formula & space group & system & functional & remark & net moment [μB per atom] \\
\hline
tetragonal TiTa$_7$Fe$_4$Ir$_6$Sn$_8$ & P$\bar{4}$m2 & - & DFT-r2SCAN & - & 0.0 \\
tetragonal La$_3$Cr$_2$N$_6$ & I4/mmm & (101) slab, 3.7 Å slab & PBEsol+SOC & doubtful & 0.3 \\
triclinic CoP$_4$O$_{11}$ & P$\bar{1}$ & - & r²SCAN+U & - & 0.2 \\
Sr2CoMoO6 & C2/m, monoclinic & - & r²SCAN+U & - & 0.0 \\
orthorhombic Zr$_6$Fe$_2$Al & Immm & - & DFT-r2SCAN & - & 0.0 \\
hexagonal Sb$_2$Te & - & - & r²SCAN+D4 & - & 0.0 \\
rhombohedral NaCaAt$_3$ & R3c & - & DFT-r2SCAN & - & 0.0 \\
monoclinic LiMgMnIn$_{12}$Ga$_2$As$_{16}$ & C2 & - & r²SCAN+rVV10 & - & 0.1 \\
monoclinic AgAs$_2$CuO$_6$ & No. 15 & - & DFT-r2SCAN & - & 0.0 \\
cubic MnRhTe & F$\bar{4}$3m & - & DFT-r2SCAN & - & 1.4 \\
TaNi9Sb2 & P4/mmm & - & DFT-r2SCAN & the magnetic order is undecided & 0.0 \\
tetragonal GdAcV$_2$O$_8$ & I$\bar{4}$m2 & - & DFT-r2SCAN & - & 0.6 \\